Computed values

r²SCAN predicts that Mg2Ag2Zn15 [R-3m] has a resistivity × MFP, worst axis of 14.6 ×10⁻¹⁶ Ω m².

r2SCAN+rVV10 gives CaY2P [R-3m] a resistivity × MFP, worst axis of 40.6 ×10⁻¹⁶ Ω m².

r²SCAN predicts that Nb5W2Mo5 [C2/m] has a resistivity × MFP, worst axis of 9.00 ×10⁻¹⁶ Ω m².

r²SCAN predicts that Sr2AuGaN [P21/m] has a resistivity × MFP, worst axis of 44.9 ×10⁻¹⁶ Ω m².

r²SCAN gives La8Co3Ru [Cm] a resistivity × MFP, worst axis of 45.5 ×10⁻¹⁶ Ω m².

r²SCAN gives ZrBeSi [P63/mmc] a resistivity × MFP, worst axis of 43.9 ×10⁻¹⁶ Ω m².

r2SCAN+rVV10 predicts that La3BiS2 [P-3m1] has a resistivity × MFP, worst axis of 51.4 ×10⁻¹⁶ Ω m².

r²SCAN predicts that Zr6MoAg [I4/mmm] has a resistivity × MFP, worst axis of 16.1 ×10⁻¹⁶ Ω m².

r²SCAN gives Hf2Co [Pnma] a resistivity × MFP, worst axis of 25.4 ×10⁻¹⁶ Ω m².

r2SCAN+rVV10 gives CaBi3S6 [P21/m] a resistivity × MFP, worst axis of 275 ×10⁻¹⁶ Ω m².

r²SCAN predicts that Er5Ni3Al3Ge4 [Pmmn] has a resistivity × MFP, worst axis of 103 ×10⁻¹⁶ Ω m².

r²SCAN gives HfTiAuIn [P4mm] a resistivity × MFP, worst axis of 21.3 ×10⁻¹⁶ Ω m² and a transport spin polarisation of 9 %.

r²SCAN gives NbAs [P-6m2] a resistivity × MFP, worst axis of 67.9 ×10⁻¹⁶ Ω m².

r²SCAN gives V2InC [R-3m] a resistivity × MFP, worst axis of 17.6 ×10⁻¹⁶ Ω m².

r²SCAN predicts that TiTaNb2 [P4/mmm] has a resistivity × MFP, worst axis of 5.46 ×10⁻¹⁶ Ω m².

r²SCAN gives Rb2Ta3S6 [Cmc21] a resistivity × MFP, worst axis of 563 ×10⁻¹⁶ Ω m².